| Compound | Space group | System | Method | Cleavage energy [J/m2] |
|---|---|---|---|---|
| BiCdO₂Cl | #11 | free-standing 2D crystal, 1 layer | PBE+D3 | 0.91 |